We ran DFT (PBEsol) on CO2 (P21/c) and found that its average nearest-neighbor distance at the 4-coordinate C site is 1.393 Å.